First-principles data

ordered Sc0.75Al0.25N (space group #139) was studied in LDA (remark: doubtful: the gap is so narrow that the bands may be inverted), where its electron effective mass equals 0.19 electron masses.
CsBF4 (space group #216) was studied in LDA (remark: without LO-TO splitting), where its highest zone-center phonon equals 1066 cm⁻¹.